{"compound": "Y3GaO6", "space_group": "Cmc21", "method": "r²SCAN, harmonic", "upper-to-lower edge frequency ratio of the lowest phonon band gap (r2SCAN, 1 if no gap)": 1.07, "r2SCAN-calculated energy of zero-point motion [meV per atom]": 62.8, "vibrational entropy S_vib at 298 K (r2SCAN) [J/(mol K)]": 195}
{"compound": "CaLa", "space_group": "P-3m1", "method": "r²SCAN", "energy above the ground-state hull [meV per atom]": 8, "cohesive energy (E_coh) [eV atom⁻¹]": 3.00, "electronic density of states at the Fermi level N(E_F) [per eV per atom]": 0.84, "band value of the electronic specific heat coefficient [mJ/(mol K²)]": 3.98, "density [g/cm³]": 3.61}